First-principles data

formula, space group, method, result
orthorhombic Ta3SiC, "Cmcm, no. 63", PET-OMAD-S (machine-learned potential), unit cell volume (Z = 4) 280.3 Å³
cubic BaFeO3, Pm-3m, PET-OMat-S (machine-learned potential), unit cell volume 65.30 Å³; number of formula units Z 1
tetragonal Rb2CsTeH, "P4/mmm, no. 123", GGA-PBEsol, unit cell volume (Z = 1) 178.6 Å³
monoclinic KSi2P3, "C2/c, no. 15", r2SCAN+rVV10, unit cell volume 2141 Å³; number of formula units Z 16
tetragonal Au2HgPbTe4, "I-42m, no. 121", r²SCAN, unit cell volume (16 atoms) 548.0 Å³; volume per atom 34.25 Å³
In, I4/mmm, PET-MAD-S 1.6 (machine-learned potential), unit cell volume (2 atoms) 52.03 Å³
tetragonal SrScSb, "P4/nmm, no. 129", PET-OMAD-S (machine-learned potential), unit cell volume 173.6 Å³; number of atoms in the cell 6; volume per atom 28.94 Å³
rhombohedral Cs4InNbBr12, "R-3m, no. 166", GGA-PBE, unit cell volume (hexagonal axes) 2175 Å³; number of formula units Z 3